Computed values

formula  symmetry  system  method  remark  empty surface states below conduction bottom [eV]  tensile surface stress averaged over directions [N/m]
BaMg₂P₂  P3̄m1, No. 164  (0001) surface plane, terminated by half a layer of Ba, with P beneath  r²SCAN+rVV10  The ionisation energy lies outside the usual range, so it may be wrong  0.74  0.1
Fe(TeO₃)F  P2₁/c, No. 14  (001) surface plane, O-terminated, with Te beneath  r²SCAN+U  -  0.12  -0.4
FeAl₃  P4₂/mnm, No. 136  (001) surface plane, Al-terminated, with FeAl beneath  r²SCAN  -  0.29  -0.7
MgNiO₂  I4₁/amd, No. 141  (101) surface plane, NiO-terminated, with MgO beneath  r²SCAN+U  -  0.78  1.6
Cu(IO₃)₂  P2₁/m, No. 11  (103) surface plane, I-terminated, with IO₃ (out of Cu₂I₂O₆), 2 O, I, O (out of 3 O), Cu₂IO₃ (out of Cu₂I₂O₆), 2 O, O and I beneath  r²SCAN+rVV10  -  0.52  -0.3
La₂SnO₅  Pnma, No. 62  (001) surface plane, O-terminated, with O and Sn beneath  r²SCAN  -  0.15  -2.1
perovskite NdTiO₃  -  (010) surface plane, terminated by half a layer of NdO, with O beneath  r²SCAN+U  4f levels left out  0.60  2.3
BiNbO4  P-1  (001) surface, ending in O over Bi  r²SCAN  -  0.14  0.7
double perovskite Ba₂CaTeO₆  -  (111) surface plane, terminated by half a layer of Ca, with Ba beneath  r²SCAN  -  1.47  0.5